crystal	space group	theory	result
Zn4P6N12Te	No. 217	r2SCAN meta-GGA	m_e* (DOS) 2.4 m_0; effective density of states in the conduction band at 300 K 9.1e+19 per cm³; energy separation between the two lowest conduction bands 0.00 eV; hole effective mass m_h* 3.5 m_0; hole density-of-states effective mass 17 m_0; VB effective density of states at 300 K 1.7e+21 per cm³
K3Sb2N2O6F7	No. 12	r2SCAN meta-GGA	m_e* (DOS) 10 m_0; effective density of states in the conduction band at 300 K 8.5e+20 per cm³; energy separation between the two lowest conduction bands 0.59 eV; hole effective mass m_h* 20 m_0; hole density-of-states effective mass 13 m_0; VB effective density of states at 300 K 1.2e+21 per cm³
B20 RuGe	-	r2SCAN meta-GGA	m_e* (DOS) 18 m_0; effective density of states in the conduction band at 300 K 2e+21 per cm³; energy separation between the two lowest conduction bands 0.00 eV; hole effective mass m_h* 2.0 m_0; hole density-of-states effective mass 5.8 m_0; VB effective density of states at 300 K 3.5e+20 per cm³
BiLiGe2O6	No. 15	r2SCAN meta-GGA	m_e* (DOS) 1.5 m_0; effective density of states in the conduction band at 300 K 4.8e+19 per cm³; energy separation between the two lowest conduction bands 0.77 eV; hole effective mass m_h* 6.0 m_0; hole density-of-states effective mass 9.7 m_0; VB effective density of states at 300 K 7.6e+20 per cm³
Ca2Rb2CsBr7	No. 139	r2SCAN+rVV10	m_e* (DOS) 0.39 m_0; effective density of states in the conduction band at 300 K 6.1e+18 per cm³; energy separation between the two lowest conduction bands 0.18 eV; hole effective mass m_h* 3.4 m_0; hole density-of-states effective mass 4.3 m_0; VB effective density of states at 300 K 2.2e+20 per cm³
TaOF3	No. 136	r2SCAN+rVV10	m_e* (DOS) 2.1 m_0; effective density of states in the conduction band at 300 K 7.6e+19 per cm³; energy separation between the two lowest conduction bands 0.00 eV; hole effective mass m_h* 1.8 m_0; hole density-of-states effective mass 16 m_0; VB effective density of states at 300 K 1.5e+21 per cm³
Hg2Sb3Br	No. 15	r2SCAN+rVV10	m_e* (DOS) 0.66 m_0; effective density of states in the conduction band at 300 K 1.4e+19 per cm³; energy separation between the two lowest conduction bands 0.80 eV; hole effective mass m_h* 0.32 m_0; hole density-of-states effective mass 0.48 m_0; VB effective density of states at 300 K 8.3e+18 per cm³
Bi2O3	No. 6	r2SCAN meta-GGA	m_e* (DOS) 2.0 m_0; effective density of states in the conduction band at 300 K 7.3e+19 per cm³; energy separation between the two lowest conduction bands 1.81 eV; hole effective mass m_h* 2.1 m_0; hole density-of-states effective mass 2.1 m_0; VB effective density of states at 300 K 7.8e+19 per cm³
Gd2Cu2O2TeS	P4mm	r2SCAN meta-GGA	m_e* (DOS) 0.30 m_0; effective density of states in the conduction band at 300 K 4.1e+18 per cm³; energy separation to the next conduction band of the same spin 0.41 eV; absolute energy difference between the majority- and minority-spin conduction band edges 0.25 eV; hole effective mass m_h* 0.62 m_0; hole density-of-states effective mass 2.4 m_0
Cd2TeSe	No. 122	r2SCAN+rVV10	m_e* (DOS) 0.093 m_0; effective density of states in the conduction band at 300 K 7.2e+17 per cm³; energy separation between the two lowest conduction bands 1.92 eV; hole effective mass m_h* 0.68 m_0; hole density-of-states effective mass 1.0 m_0; VB effective density of states at 300 K 2.6e+19 per cm³
CaCoO3	P21/m	r2SCAN+U	m_e* (DOS) 11 m_0; effective density of states in the conduction band at 300 K 9.2e+20 per cm³; energy separation to the next conduction band of the same spin 0.02 eV; hole effective mass m_h* 5.7 m_0; hole density-of-states effective mass 16 m_0; VB effective density of states at 300 K 1.6e+21 per cm³
Cs3Pa2UAs6	C2/m	r2SCAN+rVV10	m_e* (DOS) 13 m_0; effective density of states in the conduction band at 300 K 1.1e+21 per cm³; energy separation to the next conduction band of the same spin 0.00 eV; hole effective mass m_h* 2.2 m_0; hole density-of-states effective mass 4.7 m_0; VB effective density of states at 300 K 2.6e+20 per cm³